## glassy 37Y2O3·46.6HfO2·16.4TiO2
r²SCAN+rVV10 results
remark: a learned potential made the glass; this method failed its lab check; its conductivities tend to be low
Allen-Feldman thermal conductivity (100 K): 0.437 W/(m K)
Allen-Feldman thermal conductivity (150 K): 0.604 W/(m K)
Allen-Feldman thermal conductivity (200 K): 0.724 W/(m K)
Allen-Feldman thermal conductivity (250 K): 0.808 W/(m K)
Allen-Feldman thermal conductivity (400 K): 0.936 W/(m K)
Allen-Feldman thermal conductivity (500 K): 0.975 W/(m K)